Calculated properties

InSbF$_{6}$ (space group C2/m, no. 12)
functional: DFT (PBEsol)
cell volume (16 atoms): 288.6 Å³

Pb$_{4}$SrSe$_{5}$ (space group Immm, no. 71)
functional: DFT (PBEsol)
unit cell volume (20 atoms): 575.0 Å³

Co$_{11}$TiSm (space group Imm2, no. 44)
functional: DFT (PBE)
cell volume: 327.6 Å³
number of formula units Z: 2
volume per atom: 12.60 Å³

Nb2Ag (space group Fmmm)
functional: DFT (PBEsol)
cell volume V: 205.3 Å³
number of formula units Z: 4

Co$_{7}$Ti (space group P$\bar{6}$m2, no. 187)
functional: MACE-MPA-0 (machine-learned potential)
volume of the conventional unit cell (8 atoms): 90.38 Å³

Th2MnN3 (space group C2/m)
functional: DFT (r2SCAN)
volume of the unit cell: 173.8 Å³
number of formula units Z: 2

ZrO2 (space group Pnma)
functional: r2SCAN+rVV10
unit cell volume: 142.0 Å³
number of atoms in the cell: 12

AlIn$_{2}$O$_{4}$ (space group P$\bar{1}$, no. 2)
functional: DFT (r2SCAN)
volume of the conventional unit cell (28 atoms): 353.6 Å³

Pb$_{2}$SrTe$_{3}$ (space group P$\bar{3}$m1, no. 164)
functional: MS0
unit cell volume: 213.4 Å³
number of formula units Z: 1

Sb6S4Te5 (space group C2/m)
functional: PET-MAD-S 1.6+D3(BJ) (machine-learned potential)
volume of the conventional unit cell (Z = 2): 869.4 Å³

Os$_{4}$ScB$_{4}$ (space group I4$_{1}$/acd, no. 142)
functional: DFT (PBEsol)
volume of the conventional unit cell (72 atoms): 814.3 Å³
volume per atom: 11.31 Å³

TcCsH$_{8}$ (space group P$\bar{6}$2m, no. 189)
functional: DFT (r2SCAN)
conventional cell volume: 366.3 Å³
number of formula units Z: 3

Sc$_{7}$Si$_{3}$ (space group Pnma, no. 62)
functional: DFT (r2SCAN)
volume of the conventional unit cell: 852.0 Å³
number of formula units Z: 4

AlGa$_{2}$Li$_{3}$S$_{3}$O$_{3}$ (space group P1, no. 1)
functional: WC
unit-cell volume (12 atoms): 157.5 Å³
volume per atom: 13.12 Å³

Sn$_{2}$Ni$_{2}$ScLa (space group P$\bar{3}$m1, no. 164)
functional: PET-OMAD-S (machine-learned potential)
unit cell volume: 121.8 Å³
number of formula units Z: 1

Mg2SnSiO6 (space group R3)
functional: rigid-ion Morse (force field)
conventional cell volume (hexagonal axes, 30 atoms): 309.5 Å³